- Cu2Al3 [I4/mmm, tetragonal]: r2SCAN+SOC cell volume (Z = 2) 137.8 Å³
- PbBrI [P3m1]: rev-vdW-DF2 cell volume (3 atoms) 116.2 Å³, volume per atom 38.72 Å³
- BaHfPt2Bi2 [R3m]: PBEsol cell volume (hexagonal axes) 485.1 Å³, number of formula units Z 3
- TaW2MoN4 [P-3m1, trigonal]: PBEsol cell volume (Z = 1) 80.66 Å³
- CaLaCu2As2 [P-3m1]: SevenNet-0 (machine-learned potential) cell volume (Z = 1) 124.5 Å³
- GeSiO4 [I41md, tetragonal]: PET-OMat-S (machine-learned potential) cell volume 213.3 Å³, number of formula units Z 4
- Y3ScAl2In2N8 [P2/m, monoclinic]: MACE-MPA-0 (machine-learned potential) cell volume (16 atoms) 196.8 Å³
- LaAlO3 [I4/mcm, tetragonal]: PBE cell volume 222.5 Å³, number of atoms in the cell 20
- FePdNi3 [Cmcm]: PET-OMat-S (machine-learned potential) cell volume (20 atoms) 239.0 Å³
- TlCdCo2Br8 [P-1]: r2SCAN+U+rVV10 cell volume 352.4 Å³, number of atoms in the cell 12
- Sc2Pd2Zn [C2/m, monoclinic]: HISS cell volume (Z = 2) 181.5 Å³, volume per atom 18.15 Å³
- Ho3Cu3Bi4 [I-43d, cubic]: PBE cell volume 943.6 Å³, number of atoms in the cell 40